CaB2S4 [Pbcn] was studied in r2SCAN (remark: without LO-TO splitting), where its highest phonon wavenumber at q = 0 (without LO–TO splitting) equals 1003 1/cm.
Co3 Ir1 Ta2 [R-3m] was studied in PBEsol, where its volume per atom equals 13.1 Å^3/atom.
Within r²SCAN+SOC, Ir2 Ta1 Ti5 [P-4m2] is found to have a density of electronic states g(E) within roughly 0.4 eV on either side of the Fermi level of 1.079 states/eV per atom.
Within r2SCAN, Cu2 Na1 S4 Ta1 [Ama2] is found to have a formation energy from the elements of -0.90 eV per atom.
Within r²SCAN+rVV10, rutile-structured SnO2 (100) covered by Cu3Au (111) (remark: this method failed a lab check: a work of adhesion's change between two substrates) is found to have an interfacial cleavage energy of 1.28 J m⁻², an adhesion energy W_ad (capped at twice the metal's surface energy) of 1.28 J m⁻² and a θ_c of 102 °.
Bi3 Cr4 O12 Y1 [Pm] was studied in r²SCAN+U and HSE06, where its stiffness coefficient c46 equals -0.1 GPa.
A substitutional Nb impurity at the Sc site (next to 10 In and 2 Sc) in In7 Sc3 [P-1] (1 in 9) was studied in PBEsol, where its density of electronic states g(E) within roughly 0.4 eV on either side of the Fermi level equals 0.489 states/eV per atom.
Within r2SCAN, Ca2In [I4/mmm] is found to have a calculated band gap E_g of 0.00 eV.
beta-Mg3As2 [P-3m1] was studied in r²SCAN shifted to the HSE06 gap, where its calculated energy difference ΔE (absorption onset minus band gap) equals 0.58 eV, its photon energy at which the direct absorption coefficient reaches 10 μm⁻¹ equals 2.81 eV, its direct-transition absorption coefficient α(589 nm) equals 0.99 per μm and its ideal solar conversion efficiency of a 0.5 micron thick PV cell without phonon-assisted absorption equals 17.1 %.
Within r²SCAN+rVV10, B34 O9 S28 [R3] is found to have a magnetic moment of 0.00 μB/atom.
Within r²SCAN+U, O8 P2 V1 Zr1 [C2/m] is found to have a volume per atom of 11.9 Å^3/atom.
La2 O5 Sn1 [Pnma] was studied in r²SCAN + SOC, where its spin splitting ΔE_VB equals 0.00 meV, its linear spin-splitting coefficient for holes equals 0.00 eV Å, its conduction-band spin splitting equals 0.00 meV and its k-linear conduction-band spin-splitting coefficient equals 0.00 eV Å.
Within HSE06 + SOC, conduction-band electrons in As3 Cd2 P1 Sn2 [C2] is found to have a thermoelectric power at 600 K and a carrier density of 1e+18 cm⁻³ of -204 μV K⁻¹ and a thermoelectric power at 600 K and a carrier density of 1e+19 cm⁻³ of -78 μV K⁻¹.
Within HSE06 + SOC, conduction-band electrons in Sn1 Sr4 Te5 [I4/mmm] is found to have a thermoelectric power at 900 K and a carrier density of 1e+18 cm⁻³ of -543 μV K⁻¹, a thermoelectric power at 900 K and a carrier density of 1e+19 cm⁻³ of -353 μV K⁻¹, a thermoelectric power at 900 K and a carrier density of 1e+20 cm⁻³ of -185 μV K⁻¹ and a thermoelectric power at 900 K and a carrier density of 1e+21 cm⁻³ of -74 μV K⁻¹.
Within r2SCAN, Zr4NiGa [I422] is found to have a zz component of the Zr electric-field-gradient tensor in its principal axis system of -8.08 ×10²¹ V/m², a Zr-site field-gradient asymmetry parameter of 0.09, a Zr NQCC (absolute value) of 34.4 MHz, a highest ν_NQR(Zr) of 10.3 MHz, a zz component of the Ga electric-field-gradient tensor in its principal axis system of 5.74 ×10²¹ V/m² and a Ga-site field-gradient asymmetry parameter of 0.00.
Within r²SCAN+rVV10, As1 Bi2 S2 [C2/m] is found to have an electron band mass of 0.23 mₑ.
The (11-20) surface plane of Sn1 Te1 [R3m] was studied in r²SCAN+rVV10, where its E_surf equals 0.43 J m⁻².
a cubic TiC (100)/monoclinic LaVO4 (011) stack was studied in r²SCAN+rVV10, where its smallest cross-interface atomic separation equals 2.00 Å and its interface dipole Δ equals 0.25 eV.
Within r2SCAN, As3 Mn1 S6 Tl1 [P31c] is found to have a maximum phonon frequency of 394 1/cm, a maximum ω_LO(Γ) of 394 1/cm, a centroid of the phonon DOS of 181 1/cm, a θ_D (from mean phonon frequency) of 347 K, a largest phonon band gap of 30 1/cm and a ZPVE of 33.6 meV/atom.
Within r²SCAN with HSE06 band edges, a substitutional N impurity at the O site in In2 O6 Te1 [P321] (site 6g at 0.09 0.21 0.22) is found to have a ZPL for capture of a valence-band hole (initial charge state -1) of 2.53 eV, a reorganization energy for hole capture by the q = -1 defect of 1.08 eV, a mean energy of the phonons coupled to hole capture by a centre of charge -1 of 49 meV, a lower limit on the Huang–Rhys factor for hole capture by a center of charge -1 of 21.9, a classical hole capture barrier from the configuration coordinate diagram (initial charge -1) of 0.48 eV and an emission peak energy for radiative hole capture in charge state -1 of 1.45 eV.
Within HSE06 + SOC, Sb2Te3 [C2/m] is found to have an intrinsic S at room temperature along the principal axis with the smallest σ of -525 μV K⁻¹, an intrinsic S at T = 600 K along the principal axis with the smallest σ of -218 μV K⁻¹ and an intrinsic S at T = 900 K along the principal axis with the smallest σ of -67 μV K⁻¹.
Within r²SCAN shifted to the HSE06 gap, Eu3 La1 O16 V4 [C222] is found to have a static refractive index n(0) of 1.95, an ε_inf of 3.81, an index of refraction n for 589 nm light of 2.00, an optical birefringence (λ → ∞) of 0.169, an optical birefringence at 589 nm of 0.191 and a V-number of 26.
La5 Pb3 Se1 [P63/mcm] was studied in r2SCAN, where its stiffness coefficient c11 equals 111 GPa, its stiffness coefficient c12 equals 35.7 GPa, its stiffness coefficient c13 equals 32.9 GPa, its stiffness coefficient c33 equals 69.1 GPa and its stiffness coefficient c44 equals 28.4 GPa.
Sb2 Zn1 [I4122] was studied in r²SCAN+rVV10 (remark: without scattering by electrons), where its lattice contribution to the thermal conductivity along a at room temperature (Boltzmann transport, r2SCAN functional) equals 1.96 W m-1 K-1, its phonon thermal conductivity along b at room temperature from r²SCAN Boltzmann transport calculations equals 1.96 W m-1 K-1, its c-axis phonon thermal conductivity κ_ph at room temperature (Boltzmann transport equation, r²SCAN meta-GGA) equals 2.67 W m-1 K-1, its isotope-pure κ_ph at room temperature, averaged over directions (BTE, r2SCAN) equals 2.21 W m-1 K-1 and its κ_L along the highest-κ direction at room temperature (r2SCAN, BTE) equals 2.67 W m-1 K-1.
Within PET-MAD-S 1.6 (machine-learned potential), the (110) surface plane of cubic LiI (4.2 Å film) is found to have an E_surf of 0.16 J m⁻².
Within r2SCAN, orthorhombic perovskite SrSnO3 [Pnma] (at 300 K) is found to have a percentage ratio of third-order to harmonic forces under classical thermal sampling of 15, a percentage contribution of four-phonon processes to the scattering of heat-carrying phonons of 11 and a 100 × κ_C/(κ_P + κ_C) of 10.
Al1 Ge1 P1 [Cm] was studied in HSE06, where its volume per atom equals 21.4 Å^3/atom.
Within r2SCAN, O6 Sr2 Ta1 Zr1 [C2/m] is found to have an interband contribution to ε_2 at 3 eV of 0.20 and an interband contribution to ε_2 at 5 eV of 0.38.
Within PBEsol, I4 In1 Na1 [I-4] is found to have an elastic constant C44 of 1.13 GPa.
Within r²SCAN with HSE06 band edges, a substitutional O impurity at the P site in As1 P3 Si2 Zn2 [C2] (site 4c at 0.25 0.76 0.27, in the growth that favours it most) is found to have a midgap formation energy of 2.02 eV.
Pt1 Rh1 Ru1 W1 [Pmmm] was studied in r2SCAN, where its zz component of the Rh electric-field-gradient tensor in its principal axis system equals 2.71 ×10²¹ V/m².
Within r²SCAN+D4, neutral antisite Cu on the S sublattice in Cu1 Hg1 I1 S1 [Pna21] (32-atom cell, from the pure elements) (remark: doubtful: it includes the strain energy of another functional's geometry) is found to have an E_f of 2.28 eV.